Simulation summary

With MACE-MPA-0 (machine-learned potential), we obtain for monoclinic Cd₃ZnSe₃Te [No. 8] (uniaxial ε_[100] = +1.5%, ε_⊥ = 0) a min. optical phonon freq. at Γ (imag. as negative) of 34.28 cm⁻¹.